| formula | symmetry | case | method | result |
|---|---|---|---|---|
| molybdenum palladium nickel germanide (MoPdNi2Ge2) | P4mm | under uniaxial strain of -1% in the [001] direction | rev-vdW-DF2 | computed E_gap 0.00 eV |
| uranium platinum silicide (UPt2Si2) | P4/nmm | - | r²SCAN | stiffness matrix element C11 257 GPa; stiffness matrix element C12 104 GPa; stiffness matrix element C13 132 GPa; stiffness matrix element C33 267 GPa; stiffness matrix element C44 67.1 GPa; stiffness matrix element C66 30.6 GPa |
| intermetallic BaCaPb | Pnma | - | r²SCAN | compression modulus 28 GPa |
| yttrium gallium bromide (YGaBr6) | Fm-3m | - | PBEsol | formation energy from the elements -1.27 eV atom⁻¹ |